Calculations on substitutional Mg on the Ga site (MgGa) in Ca₃Ga₂P₄ (space group C2/c) with HSE06 yield an acceptor ionization energy (1−/0) of 0.01 eV and a (1−/0) level's depth below the conduction band minimum of 1.67 eV.

Calculations on substitutional Br on the S site (BrS) in LaPS (space group Pnma) (4c lattice site at (0.01, 0.25, 0.31) in reduced coordinates) with DD-RSH-CAM yield a (0/1+) level relative to the valence band maximum of 0.74 eV and a donor ionization energy (0/1+) of 0.02 eV.

With HSE06, we obtain for substitutional Li on the Ga site next to an interstitial F atom (Li_Ga–Fᵢ) in wurtzite GaN (remark: Li_Ga–F_i(0) can rearrange into a lower defect; Li_Ga–F_i can rearrange into a lower defect) an acceptor ionization energy (1−/0) of 1.02 eV and a (1−/0) level's depth below the conduction band minimum of 2.18 eV.

With r²SCAN, we obtain for substitutional Al on the Si site next to substitutional Ti on the Hf site (AlSi–TiHf) in zircon-type HfSiO₄ an acceptor ionization energy (1−/0) of 0.13 eV, a (2−/1−) level relative to the valence band maximum of 3.94 eV and a (3−/2−) level relative to the valence band maximum of 5.95 eV.